With DFT-r2SCAN, we obtain for Hg5S2SeTe2 (C2/m) a unit cell volume (20 atoms) of 493.7 Å³.